BLYP run on C15 Fe₂Y (Fd3̄m, no. 227) finished: unit cell volume = 399.6 Å³, number of formula units Z = 8
PBE+U run on CrO₉P₂Zn₂ (C2, no. 5) finished: unit cell volume = 749.3 Å³, number of atoms in the cell = 56